Calculated properties

Crystal; Symmetry; Method; Remark; Result
BaSrTi2O6; Cm; PBEsol; -; volume of the conventional unit cell (20 atoms) 244.6 Å³
cubic Zr6Ni16Ga7; Fm-3m; r2SCAN; -; "cell volume V 1561 Å³; number of formula units Z 4"
orthorhombic Lu2Sn2O7; Imma; HSE06; -; volume of the unit cell (44 atoms) 551.8 Å³
orthorhombic GePH; Cmc21; r2SCAN+rVV10; -; "volume of the conventional unit cell 206.8 Å³; number of atoms in the cell 12"
monoclinic ZnAl2SeS3; Cm; r2SCAN; -; "cell volume 299.8 Å³; number of formula units Z 2"
orthorhombic TiMo2NiB3; Cmcm; r2SCAN+rVV10; -; unit cell volume (28 atoms) 284.2 Å³
MgNi2Al; Fm-3m; PET-OMat-S (machine-learned potential); -; unit cell volume (Z = 4) 205.5 Å³
orthorhombic BP; Fmm2; rVV10; -; "conventional cell volume 135.9 Å³; number of atoms in the cell 8; volume per atom 16.98 Å³"
tetragonal MgBeGeSiAs4; I-4; SevenNet-0 (machine-learned potential); -; "unit cell volume 355.6 Å³; number of formula units Z 2"
K3Cr2P3S12; P21/c; BLYP; it relaxed far from the starting structure; "cell volume V 2526 Å³; number of atoms in the cell 80"
hexagonal Fe2MoO6; P63/m; r2SCAN+U; -; unit cell volume (36 atoms) 488.5 Å³
Cu2MnHfS4; I-42m; PBE; not the ground state; "unit cell volume 331.2 Å³; number of formula units Z 2"
rhombohedral Sr7Ir4O15; R32; r2SCAN; -; "cell volume (hexagonal axes) 1094 Å³; number of formula units Z 3"
wurtzite CuCl; P63mc; PBE; -; "cell volume 79.48 Å³; number of atoms in the cell 4"
cubic HfNbC2; Fd-3m; LDA; -; "volume of the unit cell 733.8 Å³; number of formula units Z 16; volume per atom 11.47 Å³"
Cd6Be2Se5Te3; P3m1; PET-OMat-S+D3(BJ) (machine-learned potential); -; "volume of the conventional unit cell 442.3 Å³; number of atoms in the cell 16"